Simulation summary

TiPdZn (P4/nmm) by r2SCAN meta-GGA → energy above hull 49 meV/atom, cohesive energy 3.89 eV/atom, states at Fermi level 0.52 per eV per atom, unenhanced Sommerfeld coefficient 3.69 mJ/(mol K²), density 8.16 g/cm³
ZnGa4Al5 (Pmmm) by r2SCAN meta-GGA → energy above hull 89 meV/atom, cohesive energy 2.99 eV/atom, states at Fermi level 0.37 per eV per atom, unenhanced Sommerfeld coefficient 8.7 mJ/(mol K²), density 4.89 g/cm³
hexagonal InCo3Ge2 (#191) by r2SCAN meta-GGA → energy above hull 12 meV/atom, cohesive energy 4.12 eV/atom, states at Fermi level 0.33 per eV per atom, unenhanced Sommerfeld coefficient 4.62 mJ/(mol K²), density 8.25 g/cm³
orthorhombic Ga2Co3Fe3 (#47) by r2SCAN meta-GGA → energy above hull 61 meV/atom, cohesive energy 4.39 eV/atom, states at Fermi level 0.36 per eV per atom, unenhanced Sommerfeld coefficient 6.72 mJ/(mol K²), density 8.55 g/cm³
tetragonal AuCu4Sr2As3 (#115) by r2SCAN meta-GGA → energy above hull 51 meV/atom, cohesive energy 3.69 eV/atom, states at Fermi level 0.26 per eV per atom, unenhanced Sommerfeld coefficient 6.1 mJ/(mol K²), density 7.51 g/cm³, formation energy with spin-orbit coupling -0.571 eV/atom
cubic AgRuLa2 (#225) by r2SCAN meta-GGA → energy above hull 98 meV/atom, cohesive energy 4.45 eV/atom, states at Fermi level 0.68 per eV per atom, unenhanced Sommerfeld coefficient 6.40 mJ/(mol K²), density 8.20 g/cm³
monoclinic Y5S7 (#12) by r2SCAN meta-GGA → energy above hull 1 meV/atom, cohesive energy 5.84 eV/atom, states at Fermi level 0.12 per eV per atom, unenhanced Sommerfeld coefficient 3.4 mJ/(mol K²), density 4.04 g/cm³ [lab value: density 4.18 g/cm³ (X-ray)]
tetragonal Al4AuAg3Ca2 (#115) by r2SCAN meta-GGA → energy above hull 71 meV/atom, cohesive energy 3.40 eV/atom, states at Fermi level 0.41 per eV per atom, unenhanced Sommerfeld coefficient 9.6 mJ/(mol K²), density 5.72 g/cm³, formation energy with spin-orbit coupling -0.353 eV/atom
BaNbTeO6 (P-31c) by r2SCAN meta-GGA → energy above hull 130 meV/atom, cohesive energy 5.37 eV/atom, states at Fermi level 0.24 per eV per atom, unenhanced Sommerfeld coefficient 5.04 mJ/(mol K²), density 5.20 g/cm³, formation energy with spin-orbit coupling -2.276 eV/atom
La7RuPt4 (Cm) by r2SCAN meta-GGA → energy above hull 26 meV/atom, cohesive energy 5.64 eV/atom, states at Fermi level 0.69 per eV per atom, unenhanced Sommerfeld coefficient 19.6 mJ/(mol K²), density 8.81 g/cm³, formation energy with spin-orbit coupling -0.896 eV/atom
tetragonal Al2GaTi2 (#83) by r2SCAN meta-GGA → energy above hull 15 meV/atom, cohesive energy 4.36 eV/atom, states at Fermi level 0.55 per eV per atom, unenhanced Sommerfeld coefficient 6.45 mJ/(mol K²), density 4.63 g/cm³
orthorhombic AlZn2PtLa (#44) by r2SCAN meta-GGA → energy above hull 58 meV/atom, cohesive energy 3.96 eV/atom, states at Fermi level 0.59 per eV per atom, unenhanced Sommerfeld coefficient 6.90 mJ/(mol K²), density 8.32 g/cm³, formation energy with spin-orbit coupling -0.725 eV/atom